First-principles data

According to GGA-PBEsol, AgBr₅ClCs₂In (space group I4mm, tetragonal) has a unit cell volume (20 atoms) of 635.2 Å³ and a volume per atom of 31.76 Å³.
According to MACE-MPA-0 (machine-learned potential), Al₄AsO₃P (space group P-6m2, hexagonal) has a unit-cell volume of 130.3 Å³ and a number of atoms in the cell of 9.
At the r²SCAN level, FeINaO₆ (space group P312, trigonal) shows a cell volume V (Z = 1) of 111.0 Å³.
At the MACE-MPA-0 (machine-learned potential) level, scheelite calcium tungstate shows a unit cell volume (24 atoms) of 328.9 Å³.
According to PET-MAD-S 1.6+D3(BJ) (machine-learned potential), SrLaAsSe (space group P2/m) has a cell volume of 237.3 Å³ and a number of atoms in the cell of 8.
At the r2SCAN+SOC level, WC2 (space group R-3m) shows a cell volume (hexagonal axes, Z = 3) of 76.95 Å³.
According to r2SCAN+U, Ba₃Co₂O₆ (barium cobalt oxide) (space group I4/mmm, tetragonal) has a conventional cell volume (Z = 2) of 342.8 Å³.
According to r²SCAN, AsF₅K₂O (space group I4mm, tetragonal) has a conventional cell volume (18 atoms) of 274.4 Å³.
At the revPBE+D3 level, iron orthogermanate (Fe₂GeO₄) (space group Fd-3m, cubic) (remark: D3 may have made this false) shows a cell volume (56 atoms) of 597.5 Å³.
At the GGA-PBEsol level, CsRb2Na3As2 (space group R-3m) shows a cell volume V (hexagonal axes) of 887.9 Å³, a number of atoms in the cell of 24 and a volume per atom of 37.00 Å³.
At the GGA-PBEsol level, AuCa₂ClO₂ (space group R-3m, rhombohedral) shows a volume of the conventional unit cell (hexagonal axes) of 333.8 Å³ and a number of atoms in the cell of 18.
According to r2SCAN+rVV10, Cl₂HgO₂Pb₂ (space group C2/m, monoclinic) has a unit cell volume (Z = 2) of 302.5 Å³.
According to GGA-PBE, Mg5Zn3 (space group Amm2) has a conventional cell volume of 306.0 Å³ and a number of formula units Z of 2.
According to r2SCAN+rVV10, BaSrTa2N2S4 (space group I4mm) has a cell volume of 400.9 Å³, a number of atoms in the cell of 20 and a volume per atom of 20.05 Å³.
According to r²SCAN, Ag2ZnGa2 (space group P-3m1) has a unit cell volume (Z = 1) of 89.57 Å³.
According to GGA-PBEsol, Al₂SeTe (space group Ima2, orthorhombic) has a unit cell volume of 387.7 Å³ and a number of atoms in the cell of 16.
According to r²SCAN, In2Ga4AlP7 (space group Imm2) has a volume of the unit cell (Z = 2) of 609.8 Å³ and a volume per atom of 21.78 Å³.
According to r²SCAN, Li2Ca3C4 (space group I4/mmm) has a volume of the conventional unit cell of 284.8 Å³, a number of formula units Z of 2 and a volume per atom of 15.82 Å³.
According to MACE-MPA-0 (machine-learned potential), the Ta-Mn-Pd compound Ta₂MnPd₉ (space group I4/mmm, tetragonal) (remark: not the ground state) has a cell volume V (Z = 4) of 744.5 Å³.
According to GGA-PBEsol, CuInSbTe₄ (space group Imma, orthorhombic) has a volume of the unit cell of 833.3 Å³ and a number of atoms in the cell of 28.
At the HSE level, Nb₂Mn₃Si (niobium manganese silicide) (space group R-3m, rhombohedral) (remark: doubtful) shows a volume of the conventional unit cell (hexagonal axes) of 279.8 Å³ and a number of formula units Z of 3.
According to GGA-PBEsol, Al5N2P2As (space group Imm2) has a unit cell volume of 320.3 Å³ and a number of formula units Z of 2.
According to r²SCAN, CaScB12 (space group P4/mmm) has a cell volume V of 137.2 Å³ and a number of atoms in the cell of 14.
According to r²SCAN, AsIn₃P₂ (space group P3m1, trigonal) has a unit cell volume (6 atoms) of 159.2 Å³ and a volume per atom of 26.53 Å³.